Calculated properties

Compound & Space group & System & Method & Result \\
\hline
Sb4O2S2TeSe & #8 & +2% strain along [010], no Poisson relaxation & r2SCAN+D3(BJ) & energy difference ΔE with respect to the unstrained lattice 3.076 meV per atom; uniaxial stress (+ tensile, − compressive) 2.045 GPa \\
LaInS3 & #62 & H_i center, Δμ at the growth limit of lowest defect ΔHf & r2SCAN with HSE06 band edges & formation energy (charge +1, Fermi level at VBM) 0.10 eV; formation energy (charge -1, Fermi level at VBM) 3.36 eV \\